{"formula": "orthorhombic YPt₅Si₂", "sg": "Immm", "xc": "r2SCAN meta-GGA", "CIELAB lightness": 78, "a*": 0.00, "CIELAB b*": 3, "metric chroma C*ab": 3}
{"formula": "cubic zinc oxide", "sg": "F4̄3m", "xc": "Boltzmann equation in r2SCAN", "r2SCAN BTE coherent share of κ_lat at 300 K [%]": 0.50, "κL anisotropy (max/min) at 300 K from the r²SCAN phonon BTE": 1.00, "smallest principal value of the lattice thermal conductivity tensor at 300 K from the Boltzmann transport equation with r²SCAN [W/mK]": 53.18, "r2SCAN BTE mode-averaged phonon linewidth normalized by frequency at 300 K [%]": 0.72, "directionally averaged lattice contribution to the thermal conductivity at 300 K (DFT, r2SCAN) [W/mK]": 53.2, "measured": "ZnO (wurtzite, P63mc): thermal conductivity = 0.54 W/(cm K) (approximate value)"}
{"formula": "triclinic SrLaCuSe₃", "sg": "P1̄", "case": "neutral antisite copper on the selenium sublattice (3-fold site), 36-site supercell, all Δμ = 0 relative to the elemental phases", "xc": "vdW-DF3-opt2", "remark": "doubtful: it includes the strain energy of another functional's geometry", "E_form [eV]": 3.56}
{"formula": "α-dysprosium(III) sulfide", "xc": "r2SCAN meta-GGA", "u_rms(Dy) along a at 298 K [Å]": 0.077, "rms displacement u_rms of Dy along [010] at T = 298 K [Å]": 0.071, "u_rms of Dy along c at 298 K [Å]": 0.086, "u_rms(S) along a at 298 K [Å]": 0.079, "rms displacement u_rms of S along [010] at T = 298 K [Å]": 0.081, "u_rms of S along c at 298 K [Å]": 0.084}